r²SCAN + spin-orbit coupling run on Sr5CaSe6 (space group C2/m), electrons finished: S (300 K, doping 1e+18 cm⁻³) = -492 μV/K, S (300 K, doping 1e+19 cm⁻³) = -296 μV/K, S (300 K, doping 1e+20 cm⁻³) = -122 μV/K, S (300 K, doping 1e+21 cm⁻³) = -28 μV/K
r²SCAN + spin-orbit coupling run on C4H6AgN3O3S (space group P-1), holes (remark: The holes are so heavy that they may hop rather than move in bands, which the calculation assumes) finished: S (300 K, doping 1e+18 cm⁻³) = 764 μV/K, S (300 K, doping 1e+19 cm⁻³) = 566 μV/K, S (300 K, doping 1e+20 cm⁻³) = 367 μV/K, S (300 K, doping 1e+21 cm⁻³) = 169 μV/K
HSE06 + spin-orbit coupling run on CaAl2Te4 (space group P4/nbm), hole transport finished: S (300 K, doping 1e+18 cm⁻³) = 534 μV/K, S (300 K, doping 1e+19 cm⁻³) = 337 μV/K, S (300 K, doping 1e+20 cm⁻³) = 147 μV/K, S (300 K, doping 1e+21 cm⁻³) = 38 μV/K
HSE06 + spin-orbit coupling run on Mg3NF3 (space group Pm-3m), holes finished: S (300 K, doping 1e+18 cm⁻³) = 667 μV/K, S (300 K, doping 1e+19 cm⁻³) = 470 μV/K, S (300 K, doping 1e+20 cm⁻³) = 275 μV/K, S (300 K, doping 1e+21 cm⁻³) = 110 μV/K
HSE06 + spin-orbit coupling run on SrBiCuOSe2 (space group P21/m), conduction electrons finished: S (300 K, doping 1e+18 cm⁻³) = -547 μV/K, S (300 K, doping 1e+19 cm⁻³) = -348 μV/K, S (300 K, doping 1e+20 cm⁻³) = -154 μV/K, S (300 K, doping 1e+21 cm⁻³) = -11 μV/K
r²SCAN + spin-orbit coupling run on BaSbO(BO3) (space group Pnma), conduction electrons finished: S (300 K, doping 1e+18 cm⁻³) = -547 μV/K, S (300 K, doping 1e+19 cm⁻³) = -350 μV/K, S (300 K, doping 1e+20 cm⁻³) = -166 μV/K, S (300 K, doping 1e+21 cm⁻³) = -69 μV/K
HSE06 + spin-orbit coupling run on BaZnOTe (space group P63mc), conduction electrons finished: S (300 K, doping 1e+18 cm⁻³) = -334 μV/K, S (300 K, doping 1e+19 cm⁻³) = -168 μV/K, S (300 K, doping 1e+20 cm⁻³) = -70 μV/K, S (300 K, doping 1e+21 cm⁻³) = -38 μV/K
r²SCAN + spin-orbit coupling run on ceria (CeO2) (space group Fm-3m), electrons (remark: The electrons are so heavy that they may hop rather than move in bands, which the calculation assumes) finished: S (300 K, doping 1e+18 cm⁻³) = -896 μV/K, S (300 K, doping 1e+19 cm⁻³) = -697 μV/K, S (300 K, doping 1e+20 cm⁻³) = -499 μV/K, S (300 K, doping 1e+21 cm⁻³) = -303 μV/K
r²SCAN + spin-orbit coupling run on Ba4SnF10 (space group I4/m), hole transport (remark: The holes are so heavy that they may hop rather than move in bands, which the calculation assumes) finished: S (300 K, doping 1e+18 cm⁻³) = 749 μV/K, S (300 K, doping 1e+19 cm⁻³) = 551 μV/K, S (300 K, doping 1e+20 cm⁻³) = 351 μV/K, S (300 K, doping 1e+21 cm⁻³) = 143 μV/K
r²SCAN + spin-orbit coupling run on GeP7 (space group P21/c), electrons (remark: The undoped crystal's own electrons and holes change the coefficient by 10 μV/K or more up to 10¹⁹ per cm³ at 900 K, and the second set's often at heavier doping and lower temperature too. Those values hang on the gap, and on giving electrons and holes the same relaxation time. r2SCAN usually makes a gap too narrow. HSE06 gives these bands a gap of 1.12 eV) finished: S (300 K, doping 1e+18 cm⁻³) = -563 μV/K, S (300 K, doping 1e+19 cm⁻³) = -366 μV/K, S (300 K, doping 1e+20 cm⁻³) = -178 μV/K, S (300 K, doping 1e+21 cm⁻³) = -58 μV/K
r²SCAN + spin-orbit coupling run on SrIn2N2 (space group P63/mmc), conduction electrons (remark: The undoped crystal's own electrons and holes change the coefficient by 10 μV/K or more up to 10¹⁸ per cm³ at 900 K, and the second set's often at heavier doping and lower temperature too. Those values hang on the gap, and on giving electrons and holes the same relaxation time. r2SCAN usually makes a gap too narrow. HSE06 gives these bands a gap of 1.12 eV) finished: S (300 K, doping 1e+18 cm⁻³) = -225 μV/K, S (300 K, doping 1e+19 cm⁻³) = -79 μV/K, S (300 K, doping 1e+20 cm⁻³) = -21 μV/K
r²SCAN + spin-orbit coupling run on ThRh2B2C (space group I4/mmm), electrons (remark: The undoped crystal's own electrons and holes change the coefficient by 10 μV/K or more up to 10²¹ per cm³ at 300 K, up to 10²¹ at 600 K and up to 10²¹ at 900 K, and the second set's often at heavier doping and lower temperature too. Those values, of which some even have their sign reversed, hang on the overlap, and on giving electrons and holes the same relaxation time. r2SCAN can close a real gap) finished: S (300 K, doping 1e+18 cm⁻³) = 1 μV/K, S (300 K, doping 1e+19 cm⁻³) = 1 μV/K, S (300 K, doping 1e+20 cm⁻³) = 1 μV/K, S (300 K, doping 1e+21 cm⁻³) = -3 μV/K
HSE06 + spin-orbit coupling run on HfNb(PO4)3 (space group R3c), holes (remark: The holes are so heavy that they may hop rather than move in bands, which the calculation assumes) finished: S (300 K, doping 1e+18 cm⁻³) = 753 μV/K, S (300 K, doping 1e+19 cm⁻³) = 555 μV/K, S (300 K, doping 1e+20 cm⁻³) = 356 μV/K, S (300 K, doping 1e+21 cm⁻³) = 156 μV/K
r²SCAN + spin-orbit coupling run on Tl2CS3 (space group C2/c), electrons finished: S (300 K, doping 1e+18 cm⁻³) = -576 μV/K, S (300 K, doping 1e+19 cm⁻³) = -379 μV/K, S (300 K, doping 1e+20 cm⁻³) = -193 μV/K, S (300 K, doping 1e+21 cm⁻³) = -65 μV/K
HSE06 + spin-orbit coupling run on Bi2WO6 (space group P42/mnm), holes finished: S (300 K, doping 1e+18 cm⁻³) = 454 μV/K, S (300 K, doping 1e+19 cm⁻³) = 261 μV/K, S (300 K, doping 1e+20 cm⁻³) = 103 μV/K, S (300 K, doping 1e+21 cm⁻³) = 60 μV/K
r²SCAN + spin-orbit coupling run on Ag2Ga2GeO6 (space group C2/m), hole transport finished: S (300 K, doping 1e+18 cm⁻³) = 651 μV/K, S (300 K, doping 1e+19 cm⁻³) = 453 μV/K, S (300 K, doping 1e+20 cm⁻³) = 257 μV/K, S (300 K, doping 1e+21 cm⁻³) = 81 μV/K